r²SCAN run on monoclinic Sc2Hf6Zr in C2/m finished: reflectance (450 nm) = 51 %, reflectance (550 nm) = 54 %, reflectance (633 nm) = 56 %, reflectance (650 nm) = 56 %
r²SCAN run on orthorhombic SrMg2Cu in Cmcm finished: reflectance (450 nm) = 73 %, reflectance (550 nm) = 64 %, reflectance (633 nm) = 54 %, reflectance (650 nm) = 54 %